DFT results

Al<sub>6</sub>Zn<sub>3</sub>La<sub>2</sub> [P-62m] was studied in r2SCAN meta-GGA, where its mean net atomic charge of La from Bader analysis equals 1.38 e and its mean net atomic charge of Zn from Bader analysis equals -1.74 e.

Within r2SCAN meta-GGA, Ga<sub>3</sub>CuNi<sub>12</sub> [P4/mmm] is found to have a net magnetic moment μ of 0.31 Bohr magnetons per atom.

Within optPBE-vdW, RuGe<sub>2</sub> [Pnnm] (at the lattice parameters of PtGe<sub>2</sub>) is found to have a calculated band-gap energy of 0.00 eV.

Within r2SCAN meta-GGA, Fe<sub>21</sub>Zn<sub>2</sub>Mg<sub>7</sub>O<sub>39</sub>N [Cm] is found to have a formation energy of -1.86 eV per atom.

Within r2SCAN meta-GGA, VScSr<sub>2</sub>O<sub>6</sub> [Fm-3m] (remark: has imaginary modes; without LO-TO splitting) is found to have an ω<sub>max</sub>(Γ) of 833 cm^-1.

WCrTlO<sub>6</sub> [P312] was studied in r²SCAN+U, where its EFG V<sub>zz</sub> (Tl) equals -1.81 ×10²¹ V/m², its asymmetry parameter η of the Tl EFG tensor equals 0.00, its EFG V<sub>zz</sub> (Cr) equals -0.187 ×10²¹ V/m², its asymmetry parameter η of the Cr EFG tensor equals 0.00, its absolute value of eQV_zz/h at the chromium nucleus equals 0.679 MHz and its frequency of the uppermost Cr NQR line equals 0.340 MHz.

GaAl<sub>3</sub>As<sub>2</sub>Sb<sub>2</sub> [C2] was studied in r2SCAN meta-GGA, where its mean atomic volume equals 25.9 Å³/atom.

GaPtCr<sub>4</sub>S<sub>8</sub> [F-43m] was studied in r2SCAN meta-GGA, where its minimum optical phonon frequency ω<sub>min</sub> at the Γ point (imaginary modes negative) equals -123.7 cm^-1.

Within r2SCAN meta-GGA, substitutional C on the As site at the Ag(110)/GaAs(110) interface (0.73×10¹⁴ atoms/cm²) (remark: the reference site may not be converged; an idealized interface; this method failed its lab check on Si and Ge) is found to have a bulk-to-interface segregation energy ΔE<sub>seg</sub> (GaAs bulk reference) of -0.36 eV.

Within r²SCAN+U, PaNiBa<sub>2</sub>O<sub>6</sub> [Fm-3m] is found to have a Ba 5p orbital occupancy per atom of 5.9, a normalized first moment of the occupied Ba 5p projected density of states about E<sub>F</sub> of -11.42 eV, a Ni 3d orbital occupancy per atom of 8.1, a normalized first moment of the occupied Ni 3d projected density of states about E<sub>F</sub> of -3.23 eV, a Pa 6d orbital occupancy per atom of 1.8 and a normalized first moment of the occupied Pa 6d projected density of states about E<sub>F</sub> of -3.57 eV.

Within r²SCAN+rVV10, Al<sub>2</sub>Mg<sub>2</sub>Te<sub>2</sub>S<sub>3</sub> [P-3m1] is found to have a dν/dP of the highest-wavenumber mode of 7.3 cm-1/GPa, a −∂ln ν/∂ln V for the topmost phonon mode of 0.44, a lowest mode gamma of vibrations at 50 cm-1 or higher of -0.8 and a bulk modulus of 34 GPa.

SrFeHf2N4 [Cmcm] was studied in r2SCAN meta-GGA, where its N(E<sub>F</sub>) equals 0.23 per eV per atom.

H<sub>i</sub> in Zn<sub>3</sub>YN<sub>3</sub> [P6<sub>3</sub>/mmc] (at the allowed chemical potentials that minimize its formation energy) was studied in r²SCAN with HSE06 band edges, where its defect formation energy E^f for a mid-gap Fermi level equals 0.86 eV.

Cu<sub>Mg</sub> in CaMgSi<sub>2</sub>O<sub>6</sub> glass was studied in HSE06 hybrid DFT (remark: this method failed its lab check; a learned potential made the glass; HSE06 spreads holes too much in silica), where its standard deviation over sites of the +1/0 transition level above the valence band edge equals 0.24 eV and its standard deviation over sites of the 0/-1 transition level above the valence band edge equals 0.69 eV.

Within r2SCAN meta-GGA, AlDy [Pbcm] is found to have a superconducting Tc at mu* = 0.10 in the absence of 4f moments of 0.00 K and a superconducting Tc at mu* = 0.16 in the absence of 4f moments of 0.00 K.

Within r2SCAN meta-GGA, the (101) surface of Ba2WO5 [Pnma] (ending in 2 O over Ba) is found to have an E<sub>SS</sub> − E<sub>V</sub> (filled surface states) of 0.16 eV and a tensile surface stress τ averaged over in-plane directions of 0.0 N/m.